Simulation summary

compound & space group & system & theory & remark & result & observed \\
\hline
Bi$_{2}$Ta$_{3}$S$_{6}$ & P6$_{3}$/mcm & - & r2SCAN meta-GGA & - & total magnetic moment per atom 0.00 μB per atom & - \\
C$_{18}$H$_{12}$Br$_{2}$MnN$_{6}$ & P-1 & - & r2SCAN+rVV10 & - & site-averaged Mn spin moment (incl. induced contributions) 5 μB & - \\
monolayer Bi$_{2}$Se$_{3}$/TiN(100) interface & - & - & r2SCAN+rVV10 & - & work per unit area to rigidly separate the interface 0.782 J m⁻²; interfacial spacing 2.91 Å; work function Φ of the contact 2.83 eV; vacuum-level shift ΔE$_{vac}$ upon sheet adsorption 1.57 eV & - \\
Ba$_{2}$Mo$_{3}$O$_{10}$ & C2/m & - & r2SCAN+U & - & centroid of the Ba-projected phonon DOS 89 cm-1; centroid of the Mo-projected phonon DOS 253 cm-1; centroid of the O-projected phonon DOS 423 cm-1 & - \\
BiNbO$_{4}$ & P3 & - & r2SCAN meta-GGA & - & calculated density 4.83 g/cm³; signed distance to the hull of all other phases (positive above) 148 meV atom⁻¹; cohesive energy 5.50 eV per atom & BiNbO4 (phase not stated): density 7.297 g/cm³ (from XRD lattice parameters) \\
delafossite CuAlO$_{2}$ & R-3m & Cu on the Al site ($\mathrm{Cu_{Al}}$) & DD-RSH-CAM & further charges may be stable & (-1/0) defect level above the top of the valence band 0.53 eV; (-1/0) defect level below the bottom of the conduction band 3.80 eV & - \\
Zn$_{2}$Sn$_{2}$Sb$_{3}$P & C2 & - & r2SCAN + spin-orbit coupling & - & valence-band spin splitting 54 meV; VB spin-splitting coefficient α 3.2 eV Å; spin-orbit-induced spin splitting in the conduction band 34 meV; spin-splitting coefficient α for conduction electrons 2.6 eV Å & - \\
LaAg$_{7}$Zn$_{5}$ & Imm2 & - & r2SCAN meta-GGA & - & La 5d orbital occupancy per atom 2.7; La 5d-band center vs. E$_{F}$ (occupied states) -2.26 eV; La 4f orbital occupancy per atom 0.2; La 4f-band center vs. E$_{F}$ (occupied states) -2.23 eV; Ag 4d orbital occupancy per atom 9.8; Ag 4d-band center vs. E$_{F}$ (occupied states) -5.09 eV & - \\
FeTaMoO6 & P42nm & - & r2SCAN+U & - & basal-plane hole effective mass 6.5 m_0 & - \\
LaCu$_{4}$In & F-43m & neutral La on the Cu site ($\mathrm{La_{Cu}}$), 24 atoms per supercell & HSE06 hybrid DFT & - & theoretical E$_{gap}$ (HOMO-LUMO) 0.000 eV & - \\
LiCd$_{2}$GaSe$_{4}$ & I-4 & - & r2SCAN meta-GGA & without LO-TO splitting & highest optical phonon frequency at Γ 354 cm-1 & - \\
BaHgSe$_{2}$ & Amm2 & +2% [100] uniaxial strain & DFT (PBEsol) & without LO-TO splitting & highest optical phonon frequency at Γ 231 cm-1 & - \\
GaBiTeSe & Cm & - & r2SCAN meta-GGA & - & calculated density 6.934 g/cm³; mean nearest-neighbour distance 2.907 Å; unit cell dimension a 7.469 Å; lattice constant b 13.07 Å; lattice constant c 7.557 Å; β (conventional cell) 109.1 ° & - \\
CuP$_{2}$ & P2$_{1}$/c & neutral interstitial H ($\mathrm{H_{i}}$), in the copper-rich limit, using a cell of 24 atoms & r2SCAN meta-GGA & doubtful: it includes the strain energy of another functional's geometry & E$_{form}$ 1.56 eV & - \\
Fr$_{2}$KSbI$_{6}$ & Fm-3m & - & r2SCAN+rVV10 & - & density-of-states mass of conduction electrons 1.1 m_0; effective DOS N$_{c}$ (T = 300 K) 2.8e+19 per cm³; E$_{CB2}$ − E$_{CB1}$ 0.61 eV; effective mass of a hole (m*$_{h}$) 3.2 m_0; m*$_{DOS}$,h 13 m_0; VB effective density of states at 300 K 1.2e+21 per cm³ & - \\
SrRhPt & Imma & - & r2SCAN meta-GGA & - & C11 203 GPa; C12 79.6 GPa; C13 99.7 GPa; C22 217 GPa; C23 91.5 GPa; C33 188 GPa & - \\
Sc$_{6}$MnNi & P2$_{1}$/m & - & r2SCAN meta-GGA & - & total magnetic moment per atom 0.00 μB per atom & - \\
Sb$_{5}$Te$_{4}$ & P-3m1 & - & r2SCAN meta-GGA & - & √⟨v_F²⟩ 7.97 10⁵ m/s; ħω_p,a 5.21 eV; Drude plasma frequency for E ∥ b 5.21 eV; plasma frequency ω$_{p}$ along c 3.66 eV & - \\
CmH$_{2}$I & R-3m & - & r2SCAN+rVV10 shifted to the HSE06 gap & - & theoretical absorption threshold measured from the band-gap energy 0.55 eV; lowest photon energy with direct absorption coefficient α$_{dir}$ ≥ 10 μm⁻¹ 3.52 eV; absorption coefficient at 589 nm from direct transitions 0.00 per μm; ideal solar conversion efficiency of a 0.5 micron thick PV cell without phonon-assisted absorption 3.2 % & - \\
ZnIn3SnP5 & C222 & temperature: 300 & Boltzmann equation in the hybrid HSE06 & - & HSE06-BTE ⟨κ$_{l}$⟩ at 300 K 35.11 W/m-K; lattice contribution to the thermal conductivity at 300 K, minimized over direction (Boltzmann equation, HSE06 hybrid functional) 30.93 W/m-K; highest-to-lowest directional ratio of lattice thermal conductivity κ$_{l}$ at 300 K obtained by solving the BTE with HSE06 1.22; mean relative phonon linewidth at 300 K (HSE06) 0.3 % & - \\
YMnInS3 & Pnma & - & r2SCAN meta-GGA & - & electron effective mass along the b axis 0.62 m_0; electron effective mass along the c axis 1.2 m_0; m$_{e}$* along a 2.1 m_0 & - \\
C$_{8}$H$_{12}$BrN$_{3}$O$_{3}$S & P2$_{1}$ & - & r2SCAN+rVV10 & - & density-of-states mass of conduction electrons 8.6 m_0; effective DOS N$_{c}$ (T = 300 K) 6.3e+20 per cm³; E$_{CB2}$ − E$_{CB1}$ 0.00 eV; effective mass of a hole (m*$_{h}$) 5.9 m_0; m*$_{DOS}$,h 8.0 m_0; VB effective density of states at 300 K 5.7e+20 per cm³ & - \\
LaPdPtIn & P-3m1 & - & r2SCAN meta-GGA & - & wavelength of the reflectance dip 530 nm; dip reflectance 38 % & - \\
Cs$_{2}$CuNiCl$_{6}$ & P-3m1 & - & DFT (PBEsol) & doubtful: the cell isn't fully relaxed & formation enthalpy -1.22 eV per atom & - \\
Fe3Rh4Zn & R-3m & - & r2SCAN meta-GGA & - & total magnetic moment per atom 1.72 μB per atom & - \\
Ba$_{3}$Sr$_{5}$Cu$_{4}$Co$_{4}$O$_{24}$ & Cm & - & r2SCAN+U & - & theoretical band-gap energy 0.00 eV & - \\
melt-quenched amorphous hafnium-oxygen (33.3 at.% Hf and 66.7 at.% O) & - & interstitial F ($\mathrm{F_{i}}$), site average & HSE06 hybrid DFT & this method failed its lab check; a learned potential made the glass & (-1/0) defect level above the top of the valence band 0.98 eV; (-1/0) defect level below the bottom of the conduction band 4.64 eV & - \\
TiPd4Zn5 & P4/mmm & - & r2SCAN meta-GGA & elastically unstable & C11 152 GPa; C12 156 GPa; C13 135 GPa; C33 171 GPa; C44 87.1 GPa; C66 88.4 GPa & - \\
NbPt & P4/nmm & - & PET-OMAD-S (machine-learned potential) & - & lowest zone-center optical phonon frequency (negative if imaginary) 65.38 cm-1 & - \\
Zr$_{4}$AuGa (1 0 1) & P4/mcc & 4.2 Å thick film & HSE06 hybrid DFT & - & theoretical band-gap energy 0.00 eV & - \\
ThPo$_{2}$ & P-3m1 & - & r2SCAN+rVV10 & - & electron band mass 1.00 m_0 & - \\
Sr2Al2O5 & Ima2 & interstitial O & r2SCAN with HSE06 band edges & further charges may be stable & zero-phonon transition energy for electron capture by the q = -1 defect 2.99 eV; Franck–Condon relaxation energy on electron trapping by the -1 charge state 1.35 eV; avg. phonon energy (e⁻ capture at q = -1) 63 meV; lower bound on the HR factor for electron capture at charge -1 21.5; classical barrier for electron capture by multiphonon emission at a center of charge -1 0.50 eV; emission peak energy for radiative electron capture in charge state -1 1.64 eV & - \\